Simulation summary

DFT-r2SCAN gives Ni1 Ru1 Y2 [Amm2] a plasma energy ħω_p of 2.34 eV, an RMS Fermi velocity of 2.66 ×10⁵ m/s, a product of resistivity and mean free path of 26.8 ×10⁻¹⁶ Ω m², a lowest free-carrier plasma energy of 2.09 eV, a largest intraband plasma frequency of 2.49 eV and a product of resistivity and electron mean free path along the most favourable axis of 22.2 ×10⁻¹⁶ Ω m².
DFT-r2SCAN gives Gd8Sn3O8 [C2/m] a plasma energy ħω_p of 2.94 eV, an RMS Fermi velocity of 11.1 ×10⁵ m/s, a product of resistivity and mean free path of 63.2 ×10⁻¹⁶ Ω m², a lowest free-carrier plasma energy of 0.23 eV, a largest intraband plasma frequency of 5.07 eV and a product of resistivity and electron mean free path along the most favourable axis of 21.3 ×10⁻¹⁶ Ω m².
DFT-r2SCAN predicts that Pt3 Si2 Sr1 [P63/mmc] has a plasma energy ħω_p of 5.57 eV, an RMS Fermi velocity of 7.68 ×10⁵ m/s, a product of resistivity and mean free path of 14.1 ×10⁻¹⁶ Ω m², a lowest free-carrier plasma energy of 1.25 eV, a largest intraband plasma frequency of 6.76 eV and a product of resistivity and electron mean free path along the most favourable axis of 9.81 ×10⁻¹⁶ Ω m².
DFT-r2SCAN gives CaCo2AsP [I4mm] a plasma energy ħω_p of 4.25 eV, an RMS Fermi velocity of 4.89 ×10⁵ m/s, a product of resistivity and mean free path of 14.1 ×10⁻¹⁶ Ω m², a lowest free-carrier plasma energy of 4.01 eV, a largest intraband plasma frequency of 4.69 eV and a product of resistivity and electron mean free path along the most favourable axis of 12.6 ×10⁻¹⁶ Ω m².
DFT-r2SCAN gives Mg2Ru2Si [P4/mbm] a plasma energy ħω_p of 2.99 eV, an RMS Fermi velocity of 3.23 ×10⁵ m/s, a product of resistivity and mean free path of 19.5 ×10⁻¹⁶ Ω m², a lowest free-carrier plasma energy of 2.81 eV, a largest intraband plasma frequency of 3.32 eV and a product of resistivity and electron mean free path along the most favourable axis of 18.2 ×10⁻¹⁶ Ω m².
r2SCAN+rVV10 predicts that Al1 As4 Sn2 Zn1 [I-42m] has a plasma energy ħω_p of 3.41 eV, an RMS Fermi velocity of 6.00 ×10⁵ m/s, a product of resistivity and mean free path of 26.7 ×10⁻¹⁶ Ω m², a lowest free-carrier plasma energy of 2.87 eV, a largest intraband plasma frequency of 3.65 eV and a product of resistivity and electron mean free path along the most favourable axis of 24.0 ×10⁻¹⁶ Ω m².
DFT-r2SCAN gives Co3 Hf2 Si5 [Cmc21] a plasma energy ħω_p of 2.40 eV, an RMS Fermi velocity of 3.28 ×10⁵ m/s, a product of resistivity and mean free path of 29.9 ×10⁻¹⁶ Ω m², a lowest free-carrier plasma energy of 1.11 eV, a largest intraband plasma frequency of 3.61 eV and a product of resistivity and electron mean free path along the most favourable axis of 13.7 ×10⁻¹⁶ Ω m².
DFT-r2SCAN predicts that Cu1 Ga2 Mg3 [Ibam] has a plasma energy ħω_p of 5.92 eV, an RMS Fermi velocity of 9.09 ×10⁵ m/s, a product of resistivity and mean free path of 13.7 ×10⁻¹⁶ Ω m², a lowest free-carrier plasma energy of 4.24 eV, a largest intraband plasma frequency of 6.81 eV and a product of resistivity and electron mean free path along the most favourable axis of 10.8 ×10⁻¹⁶ Ω m².
DFT-r2SCAN gives Fe2 Ni2 Pd2 Pt1 [C2/m] a plasma energy ħω_p of 4.91 eV, an RMS Fermi velocity of 4.10 ×10⁵ m/s, a product of resistivity and mean free path of 12.4 ×10⁻¹⁶ Ω m², a lowest free-carrier plasma energy of 4.72 eV, a largest intraband plasma frequency of 5.23 eV and a product of resistivity and electron mean free path along the most favourable axis of 11.5 ×10⁻¹⁶ Ω m².
DFT-r2SCAN gives Fe2 Ni9 Rh1 [P4/mmm] a plasma energy ħω_p of 5.79 eV, an RMS Fermi velocity of 4.02 ×10⁵ m/s, a product of resistivity and mean free path of 8.52 ×10⁻¹⁶ Ω m², a lowest free-carrier plasma energy of 5.64 eV, a largest intraband plasma frequency of 5.86 eV and a product of resistivity and electron mean free path along the most favourable axis of 7.91 ×10⁻¹⁶ Ω m².
DFT-r2SCAN predicts that Co2 Ga2 Mg1 [P4/mbm] has a plasma energy ħω_p of 2.10 eV, an RMS Fermi velocity of 2.69 ×10⁵ m/s, a product of resistivity and mean free path of 33.7 ×10⁻¹⁶ Ω m², a lowest free-carrier plasma energy of 2.02 eV, a largest intraband plasma frequency of 2.25 eV and a product of resistivity and electron mean free path along the most favourable axis of 27.6 ×10⁻¹⁶ Ω m².
DFT-r2SCAN gives TmRh2Ge2 [I4/mmm] a plasma energy ħω_p of 4.16 eV, an RMS Fermi velocity of 4.84 ×10⁵ m/s, a product of resistivity and mean free path of 16.2 ×10⁻¹⁶ Ω m², a lowest free-carrier plasma energy of 3.51 eV, a largest intraband plasma frequency of 5.23 eV and a product of resistivity and electron mean free path along the most favourable axis of 11.5 ×10⁻¹⁶ Ω m².
DFT-r2SCAN gives Mn2 Pt1 Ta1 [P4/mmm] a plasma energy ħω_p of 3.86 eV, an RMS Fermi velocity of 4.22 ×10⁵ m/s, a product of resistivity and mean free path of 17.0 ×10⁻¹⁶ Ω m², a lowest free-carrier plasma energy of 3.61 eV, a largest intraband plasma frequency of 4.31 eV and a product of resistivity and electron mean free path along the most favourable axis of 13.8 ×10⁻¹⁶ Ω m².
DFT-r2SCAN predicts that Ni1 P2 Pd3 [Ibam] has a plasma energy ħω_p of 3.87 eV, an RMS Fermi velocity of 3.94 ×10⁵ m/s, a product of resistivity and mean free path of 14.3 ×10⁻¹⁶ Ω m², a lowest free-carrier plasma energy of 3.38 eV, a largest intraband plasma frequency of 4.58 eV and a product of resistivity and electron mean free path along the most favourable axis of 11.2 ×10⁻¹⁶ Ω m².
r2SCAN+rVV10 gives Ge1 Si1 Te2 Zr2 [P-4m2] a plasma energy ħω_p of 3.27 eV, an RMS Fermi velocity of 7.04 ×10⁵ m/s, a product of resistivity and mean free path of 34.3 ×10⁻¹⁶ Ω m², a lowest free-carrier plasma energy of 1.32 eV, a largest intraband plasma frequency of 3.90 eV and a product of resistivity and electron mean free path along the most favourable axis of 24.9 ×10⁻¹⁶ Ω m².
DFT-r2SCAN predicts that Ir2 Pd1 Sc4 Zn1 [R-3m] has a plasma energy ħω_p of 4.44 eV, an RMS Fermi velocity of 4.78 ×10⁵ m/s, a product of resistivity and mean free path of 12.5 ×10⁻¹⁶ Ω m², a lowest free-carrier plasma energy of 4.13 eV, a largest intraband plasma frequency of 4.59 eV and a product of resistivity and electron mean free path along the most favourable axis of 12.0 ×10⁻¹⁶ Ω m².
DFT-r2SCAN gives O2 Sb1 Se2 Sr2 [C2/m] a plasma energy ħω_p of 2.03 eV, an RMS Fermi velocity of 3.54 ×10⁵ m/s, a product of resistivity and mean free path of 43.0 ×10⁻¹⁶ Ω m², a lowest free-carrier plasma energy of 0.54 eV, a largest intraband plasma frequency of 3.13 eV and a product of resistivity and electron mean free path along the most favourable axis of 18.1 ×10⁻¹⁶ Ω m².
DFT-r2SCAN predicts that Co1 Mg1 P1 [Pnma] has a plasma energy ħω_p of 3.41 eV, an RMS Fermi velocity of 3.73 ×10⁵ m/s, a product of resistivity and mean free path of 16.8 ×10⁻¹⁶ Ω m², a lowest free-carrier plasma energy of 1.78 eV, a largest intraband plasma frequency of 4.62 eV and a product of resistivity and electron mean free path along the most favourable axis of 9.07 ×10⁻¹⁶ Ω m².
DFT-r2SCAN gives silver monofluoride (AgF) [P21/m] a plasma energy ħω_p of 0.37 eV, an RMS Fermi velocity of 1.69 ×10⁵ m/s, a product of resistivity and mean free path of 748 ×10⁻¹⁶ Ω m², a lowest free-carrier plasma energy of 0.31 eV, a largest intraband plasma frequency of 0.41 eV and a product of resistivity and electron mean free path along the most favourable axis of 553 ×10⁻¹⁶ Ω m².
DFT-r2SCAN predicts that YbNiCu4 [F-43m] has a plasma energy ħω_p of 3.70 eV, an RMS Fermi velocity of 3.58 ×10⁵ m/s and a product of resistivity and mean free path of 13.5 ×10⁻¹⁶ Ω m².
DFT-r2SCAN predicts that sillenite Bi12GaO20 has a plasma energy ħω_p of 1.05 eV, an RMS Fermi velocity of 1.29 ×10⁵ m/s and a product of resistivity and mean free path of 60.3 ×10⁻¹⁶ Ω m².
DFT-r2SCAN predicts that Fe1 Pt1 Ta4 [P4/mcc] has a plasma energy ħω_p of 2.87 eV, an RMS Fermi velocity of 2.51 ×10⁵ m/s, a product of resistivity and mean free path of 16.5 ×10⁻¹⁶ Ω m², a lowest free-carrier plasma energy of 2.67 eV, a largest intraband plasma frequency of 3.24 eV and a product of resistivity and electron mean free path along the most favourable axis of 13.3 ×10⁻¹⁶ Ω m².
DFT-r2SCAN predicts that Pt2 Sn1 Tl1 [Pmmn] has a plasma energy ħω_p of 6.29 eV, an RMS Fermi velocity of 9.59 ×10⁵ m/s, a product of resistivity and mean free path of 12.3 ×10⁻¹⁶ Ω m², a lowest free-carrier plasma energy of 4.83 eV, a largest intraband plasma frequency of 7.15 eV and a product of resistivity and electron mean free path along the most favourable axis of 9.27 ×10⁻¹⁶ Ω m².
r2SCAN+rVV10 gives TlAgUTe3 [Cmcm] a plasma energy ħω_p of 1.39 eV, an RMS Fermi velocity of 2.45 ×10⁵ m/s, a product of resistivity and mean free path of 75.8 ×10⁻¹⁶ Ω m², a lowest free-carrier plasma energy of 0.28 eV, a largest intraband plasma frequency of 2.27 eV and a product of resistivity and electron mean free path along the most favourable axis of 31.3 ×10⁻¹⁶ Ω m².
DFT-r2SCAN gives Cu1 Ga1 Sr1 [P-62m] a plasma energy ħω_p of 4.23 eV, an RMS Fermi velocity of 5.51 ×10⁵ m/s, a product of resistivity and mean free path of 16.3 ×10⁻¹⁶ Ω m², a lowest free-carrier plasma energy of 4.13 eV, a largest intraband plasma frequency of 4.28 eV and a product of resistivity and electron mean free path along the most favourable axis of 14.9 ×10⁻¹⁶ Ω m².
DFT-r2SCAN predicts that Mo5 Ta2 W5 [C2/m] has a plasma energy ħω_p of 6.35 eV, an RMS Fermi velocity of 7.94 ×10⁵ m/s, a product of resistivity and mean free path of 10.4 ×10⁻¹⁶ Ω m², a lowest free-carrier plasma energy of 6.03 eV, a largest intraband plasma frequency of 6.61 eV and a product of resistivity and electron mean free path along the most favourable axis of 9.60 ×10⁻¹⁶ Ω m².
DFT-r2SCAN predicts that Ba2Sr2Mg [I4/mmm] has a plasma energy ħω_p of 2.31 eV, an RMS Fermi velocity of 3.63 ×10⁵ m/s, a product of resistivity and mean free path of 35.8 ×10⁻¹⁶ Ω m², a lowest free-carrier plasma energy of 1.79 eV, a largest intraband plasma frequency of 2.53 eV and a product of resistivity and electron mean free path along the most favourable axis of 29.5 ×10⁻¹⁶ Ω m².
DFT-r2SCAN gives C3 N2 Nb1 Ti4 [R-3m] a plasma energy ħω_p of 5.14 eV, an RMS Fermi velocity of 6.00 ×10⁵ m/s, a product of resistivity and mean free path of 11.9 ×10⁻¹⁶ Ω m², a lowest free-carrier plasma energy of 3.89 eV, a largest intraband plasma frequency of 5.67 eV and a product of resistivity and electron mean free path along the most favourable axis of 10.1 ×10⁻¹⁶ Ω m².
DFT-r2SCAN predicts that Bi1 P1 Sc2 [R-3m] has a plasma energy ħω_p of 3.11 eV, an RMS Fermi velocity of 5.55 ×10⁵ m/s, a product of resistivity and mean free path of 28.9 ×10⁻¹⁶ Ω m², a lowest free-carrier plasma energy of 2.33 eV, a largest intraband plasma frequency of 3.43 eV and a product of resistivity and electron mean free path along the most favourable axis of 24.7 ×10⁻¹⁶ Ω m².
DFT-r2SCAN gives Ge2 Sn1 Sr2 [P4/mbm] a plasma energy ħω_p of 3.65 eV, an RMS Fermi velocity of 5.74 ×10⁵ m/s, a product of resistivity and mean free path of 22.9 ×10⁻¹⁶ Ω m², a lowest free-carrier plasma energy of 3.07 eV, a largest intraband plasma frequency of 3.91 eV and a product of resistivity and electron mean free path along the most favourable axis of 21.8 ×10⁻¹⁶ Ω m².
DFT-r2SCAN predicts that Nb4 Ni1 Si1 [P4/mcc] has a plasma energy ħω_p of 2.71 eV, an RMS Fermi velocity of 2.25 ×10⁵ m/s, a product of resistivity and mean free path of 16.2 ×10⁻¹⁶ Ω m², a lowest free-carrier plasma energy of 2.27 eV, a largest intraband plasma frequency of 3.43 eV and a product of resistivity and electron mean free path along the most favourable axis of 10.6 ×10⁻¹⁶ Ω m².
DFT-r2SCAN predicts that Bi1 O6 Pd1 Sn1 [P-31c] has a plasma energy ħω_p of 1.93 eV, an RMS Fermi velocity of 2.18 ×10⁵ m/s, a product of resistivity and mean free path of 32.0 ×10⁻¹⁶ Ω m², a lowest free-carrier plasma energy of 1.83 eV, a largest intraband plasma frequency of 2.11 eV and a product of resistivity and electron mean free path along the most favourable axis of 24.7 ×10⁻¹⁶ Ω m².